DFT results

Task: estimate the DFT-HSE06 result for Mg on Cu's site in Tb3Cu3Sb4 in I-43d (remark: further charges may be stable; 4f levels left out).
Answer: (+/0) defect level above the top of the valence band 0.58 eV and (+/0) defect level below the bottom of the conduction band 0.00 eV